{"compound": "yttrium titanium nitride (YTi4N6)", "space_group": "Cmcm, #63", "method": "DFT (r2SCAN)", "elastic constant (C44) [GPa]": 141, "elastic constant (C55) [GPa]": 161, "elastic constant (C66) [GPa]": 182}
{"compound": "Ag2HgSI2", "space_group": "Cmc21, #36", "method": "r²SCAN+rVV10", "energy above hull [meV/atom]": 5, "cohesive energy [eV/atom]": 2.44, "density [g/cm³]": 6.34, "formation energy with spin-orbit coupling [eV/atom]": -0.253, "experiment": "Ag2HgSI2 (orthorhombic): density 6.35 g/cm³ (X-ray density)"}